AgIn2SbTe2 (space group I-4m2) was studied in DFT-r2SCAN, where its unit cell volume equals 414.3 Å³ and its number of formula units Z equals 2.
Ba2TeSe (space group P4/mmm) was studied in DFT-PBEsol, where its unit cell volume equals 132.7 Å³ and its number of atoms in the cell equals 4.